Calculated properties

C8H7CoN3O2S2 (P-1) by r²SCAN+rVV10 => ratio of bulk to shear moduli (K/G) 3.24, v_l 3.43 km s⁻¹, shear-wave speed c_s 1.60 km s⁻¹, mean sound speed 1.80 km s⁻¹, Debye temp. 236 K, κ_min 0.71 W/m-K
B2 ZrCu by DFT-r2SCAN (remark: metallic, and in good metals electrons carry most of the heat) => ratio of bulk to shear moduli (K/G) 3.12, v_l 4.92 km s⁻¹, shear-wave speed c_s 2.33 km s⁻¹, mean sound speed 2.63 km s⁻¹, Debye temp. 302 K, κ_min 0.80 W/m-K [measured: ZrCu (amorphous): transverse speed of sound 1.98 km/s (ultrasonic velocity), Debye temperature 231 K]
La2ZnVO6 (P21/c) by r²SCAN+U => ratio of bulk to shear moduli (K/G) 2.36, v_l 6.17 km s⁻¹, shear-wave speed c_s 3.21 km s⁻¹, mean sound speed 3.60 km s⁻¹, Debye temp. 465 K, κ_min 1.3 W/m-K
KPbLaBr6 (P-31c) by r²SCAN+rVV10 => ratio of bulk to shear moduli (K/G) 3.33, v_l 2.30 km s⁻¹, shear-wave speed c_s 1.07 km s⁻¹, mean sound speed 1.20 km s⁻¹, Debye temp. 106 K, κ_min 0.22 W/m-K
Sr3GeO5 (P-43m) by DFT-r2SCAN => ratio of bulk to shear moduli (K/G) 2.64, v_l 5.42 km s⁻¹, shear-wave speed c_s 2.72 km s⁻¹, mean sound speed 3.05 km s⁻¹, Debye temp. 356 K, κ_min 0.93 W/m-K
Ti2VPdN (P4/mmm) by DFT-r2SCAN (remark: metallic, and in good metals electrons carry most of the heat) => ratio of bulk to shear moduli (K/G) 1.88, v_l 7.11 km s⁻¹, shear-wave speed c_s 3.97 km s⁻¹, mean sound speed 4.42 km s⁻¹, Debye temp. 556 K, κ_min 1.5 W/m-K
Rh5Ir (C2/m) by DFT-r2SCAN (remark: metallic, and in good metals electrons carry most of the heat) => ratio of bulk to shear moduli (K/G) 1.71, v_l 6.13 km s⁻¹, shear-wave speed c_s 3.52 km s⁻¹, mean sound speed 3.91 km s⁻¹, Debye temp. 485 K, κ_min 1.3 W/m-K
Ca2Ni3SnGe (Pmma) by DFT-r2SCAN (remark: metallic, and in good metals electrons carry most of the heat) => ratio of bulk to shear moduli (K/G) 1.99, v_l 4.82 km s⁻¹, shear-wave speed c_s 2.64 km s⁻¹, mean sound speed 2.95 km s⁻¹, Debye temp. 328 K, κ_min 0.79 W/m-K
HfZrCSe (P63mc) by DFT-r2SCAN (remark: metallic, and in good metals electrons carry most of the heat) => ratio of bulk to shear moduli (K/G) 1.42, v_l 5.85 km s⁻¹, shear-wave speed c_s 3.53 km s⁻¹, mean sound speed 3.90 km s⁻¹, Debye temp. 459 K, κ_min 1.1 W/m-K
C26H38CuN4O8 (P1) by r²SCAN+rVV10 => ratio of bulk to shear moduli (K/G) 2.75, v_l 3.78 km s⁻¹, shear-wave speed c_s 1.87 km s⁻¹, mean sound speed 2.10 km s⁻¹, Debye temp. 302 K, κ_min 0.98 W/m-K
BaPd3Si2 (C2/m) by DFT-r2SCAN (remark: metallic, and in good metals electrons carry most of the heat) => ratio of bulk to shear moduli (K/G) 2.95, v_l 4.35 km s⁻¹, shear-wave speed c_s 2.10 km s⁻¹, mean sound speed 2.36 km s⁻¹, Debye temp. 263 K, κ_min 0.67 W/m-K
ScNbGe (P4/nmm) by DFT-r2SCAN (remark: metallic, and in good metals electrons carry most of the heat) => ratio of bulk to shear moduli (K/G) 2.73, v_l 5.40 km s⁻¹, shear-wave speed c_s 2.68 km s⁻¹, mean sound speed 3.01 km s⁻¹, Debye temp. 335 K, κ_min 0.84 W/m-K
Ba4SnF10 (I4/m) by DFT-r2SCAN => ratio of bulk to shear moduli (K/G) 2.67, v_l 4.39 km s⁻¹, shear-wave speed c_s 2.19 km s⁻¹, mean sound speed 2.46 km s⁻¹, Debye temp. 274 K, κ_min 0.68 W/m-K
Co4Si (I4/m) by DFT-r2SCAN (remark: metallic, and in good metals electrons carry most of the heat) => ratio of bulk to shear moduli (K/G) 3.09, v_l 5.64 km s⁻¹, shear-wave speed c_s 2.68 km s⁻¹, mean sound speed 3.01 km s⁻¹, Debye temp. 406 K, κ_min 1.3 W/m-K
C5H9CdClN2S3 (P-1) by r²SCAN+rVV10 => ratio of bulk to shear moduli (K/G) 2.37, v_l 3.29 km s⁻¹, shear-wave speed c_s 1.71 km s⁻¹, mean sound speed 1.91 km s⁻¹, Debye temp. 241 K, κ_min 0.67 W/m-K
Ag8Sb (I4/mmm) by DFT-r2SCAN (remark: metallic, and in good metals electrons carry most of the heat) => ratio of bulk to shear moduli (K/G) 4.21, v_l 3.55 km s⁻¹, shear-wave speed c_s 1.51 km s⁻¹, mean sound speed 1.70 km s⁻¹, Debye temp. 193 K, κ_min 0.53 W/m-K
CrCo5Al6 (Cmmm) by DFT-r2SCAN (remark: metallic, and in good metals electrons carry most of the heat) => ratio of bulk to shear moduli (K/G) 1.35, v_l 7.32 km s⁻¹, shear-wave speed c_s 4.47 km s⁻¹, mean sound speed 4.94 km s⁻¹, Debye temp. 645 K, κ_min 1.7 W/m-K
Ni6SnSi (P4/mmm) by DFT-r2SCAN (remark: metallic, and in good metals electrons carry most of the heat) => ratio of bulk to shear moduli (K/G) 2.21, v_l 6.08 km s⁻¹, shear-wave speed c_s 3.23 km s⁻¹, mean sound speed 3.61 km s⁻¹, Debye temp. 477 K, κ_min 1.4 W/m-K
Zn3Sb2 (P-421m) by DFT-r2SCAN (remark: metallic, and in good metals electrons carry most of the heat) => ratio of bulk to shear moduli (K/G) 2.03, v_l 3.71 km s⁻¹, shear-wave speed c_s 2.02 km s⁻¹, mean sound speed 2.25 km s⁻¹, Debye temp. 235 K, κ_min 0.53 W/m-K
TaNi9Ga2 (P4/mmm) by DFT-r2SCAN (remark: metallic, and in good metals electrons carry most of the heat) => ratio of bulk to shear moduli (K/G) 2.16, v_l 5.82 km s⁻¹, shear-wave speed c_s 3.11 km s⁻¹, mean sound speed 3.48 km s⁻¹, Debye temp. 460 K, κ_min 1.3 W/m-K
stillwellite-type PrGeBO5 (P31) by DFT-r2SCAN => ratio of bulk to shear moduli (K/G) 2.09, v_l 6.78 km s⁻¹, shear-wave speed c_s 3.67 km s⁻¹, mean sound speed 4.09 km s⁻¹, Debye temp. 533 K, κ_min 1.5 W/m-K
CuNiAuO4 (Imma) by r²SCAN+U (remark: metallic, and in good metals electrons carry most of the heat) => ratio of bulk to shear moduli (K/G) 3.58, v_l 5.23 km s⁻¹, shear-wave speed c_s 2.36 km s⁻¹, mean sound speed 2.66 km s⁻¹, Debye temp. 355 K, κ_min 1.1 W/m-K
La3Pd4Ag2 (C2/m) by DFT-r2SCAN (remark: metallic, and in good metals electrons carry most of the heat) => ratio of bulk to shear moduli (K/G) 4.97, v_l 3.39 km s⁻¹, shear-wave speed c_s 1.35 km s⁻¹, mean sound speed 1.53 km s⁻¹, Debye temp. 160 K, κ_min 0.42 W/m-K
PdTe2Se2 (C2/m) by r²SCAN+rVV10 (remark: metallic, and in good metals electrons carry most of the heat) => ratio of bulk to shear moduli (K/G) 2.79, v_l 2.92 km s⁻¹, shear-wave speed c_s 1.44 km s⁻¹, mean sound speed 1.61 km s⁻¹, Debye temp. 160 K, κ_min 0.36 W/m-K